* TlCuSe$_4$ (#19): r2SCAN+rVV10 mass density 6.53 g/cc, formation energy with respect to competing phases 17 meV atom⁻¹, atomisation energy per atom 3.06 eV atom⁻¹
* 29.9Ta$_2$O$_5$·49.4TiO$_2$·20.8GeO$_2$ glass: r2SCAN+rVV10 (remark: a learned potential made the glass) ρ 5.756 g/cc, elastic modulus 91.755 GPa, mean number of nearest neighbours around a cation 5.397, mean nearest-neighbour bond distance 1.923 Å, energy of formation from the elements -2.910 eV atom⁻¹
* ScZr$_3$N$_5$ (#2): r2SCAN mass density 5.45 g/cc, formation energy with respect to competing phases 27 meV atom⁻¹, atomisation energy per atom 6.87 eV atom⁻¹
* Ca27CrO9(O2)22 (I4mm): r2SCAN mass density 3.22 g/cc, formation energy with respect to competing phases 155 meV atom⁻¹, atomisation energy per atom 4.71 eV atom⁻¹